Simulation summary

Calculations on ScPtCuSn [F-43m] with LAK yield a unit-cell volume (Z = 4) of 281.7 Å³.
Calculations on HfZrTiTe<sub>6</sub> [#8] with r2SCAN+D3(BJ) yield a cell volume V of 531.9 Å³ and a number of formula units Z of 2.
With TPSS, we obtain for rock-salt TiN [Fm-3m] a unit cell volume (Z = 4) of 76.58 Å³ and a volume per atom of 9.573 Å³.
Calculations on NaTi<sub>7</sub>V<sub>7</sub>O<sub>24</sub>(SO<sub>4</sub>) [#1] with r2SCAN+U yield a volume of the conventional unit cell of 512.6 Å³ and a number of atoms in the cell of 44.
Calculations on HfSc5FeSb2 [Amm2] with DFT-PBEsol yield a unit-cell volume (18 atoms) of 373.6 Å³.
With optB88-vdW, we obtain for ScBN<sub>2</sub> [#160] a unit-cell volume (hexagonal axes, 24 atoms) of 240.2 Å³.
With DFT-HSE06, we obtain for CuAg<sub>2</sub>In [#139] a unit-cell volume (8 atoms) of 138.2 Å³.
With DFT-PBEsol, we obtain for rock-salt aluminum antimonide a unit cell volume (8 atoms) of 184.1 Å³ and a volume per atom of 23.01 Å³.
Calculations on Ag2CoAlF7 [P-1] with r2SCAN+U yield a cell volume V (Z = 2) of 278.1 Å³.
Calculations on Ce<sub>4</sub>CIBr<sub>4</sub> [#12] with r2SCAN+U yield a volume of the conventional unit cell of 631.8 Å³, a number of atoms in the cell of 20 and a volume per atom of 31.59 Å³.
Calculations on ZnAlCrS<sub>4</sub> [#74] with DFT-PBE yield a unit cell volume of 508.5 Å³ and a number of atoms in the cell of 28.
Calculations on Nb2Co8NiTi [P3m1] with DFT-PBEsol yield a volume of the unit cell (Z = 1) of 139.4 Å³.
With r2SCAN+U, we obtain for gillespite I (BaFeSi<sub>4</sub>O<sub>10</sub>) a conventional cell volume (64 atoms) of 922.9 Å³ and a volume per atom of 14.42 Å³.
With r2SCAN+U, we obtain for CuZnNiO3 [Cm] a volume of the unit cell (Z = 2) of 115.7 Å³.
With EAM (force field), we obtain for NiAlPb [#216] a volume of the unit cell of 261.8 Å³, a number of formula units Z of 4 and a volume per atom of 21.82 Å³.
With SCAN, we obtain for MgMnF<sub>6</sub> [#149] a volume of the unit cell (8 atoms) of 87.89 Å³.
With DFT-PBEsol, we obtain for SbTaO4 [Pnc2] a unit-cell volume (12 atoms) of 159.2 Å³.
With DFT-PBEsol, we obtain for Ge<sub>2</sub>ScSbTe<sub>5</sub> [#8] a volume of the unit cell of 522.1 Å³ and a number of formula units Z of 2.
Calculations on Mn<sub>5</sub>Co<sub>8</sub>Ge<sub>3</sub> [#166] with DFT-r2SCAN yield a conventional cell volume (hexagonal axes) of 551.5 Å³ and a number of formula units Z of 3.
With LAK, we obtain for Ca<sub>2</sub>ZrO<sub>4</sub> [#139] a unit cell volume of 205.3 Å³ and a number of atoms in the cell of 14.
Calculations on Ta2Ti3Ir [R-3m] with DFT-PBEsol yield a unit cell volume (hexagonal axes, 18 atoms) of 292.3 Å³ and a volume per atom of 16.24 Å³.
With DFT-r2SCAN, we obtain for AgIrZn2 [I-4m2] a unit cell volume of 116.6 Å³, a number of atoms in the cell of 8 and a volume per atom of 14.57 Å³.
Calculations on Cd3Zn3S4Se2 [P3m1] with Stillinger-Weber (force field) yield a unit cell volume of 278.0 Å³ and a number of formula units Z of 1.
Calculations on CdZn<sub>4</sub>Se<sub>2</sub>Te<sub>3</sub> [#8] with Stillinger-Weber (force field) yield a unit cell volume of 541.2 Å³ and a number of formula units Z of 2.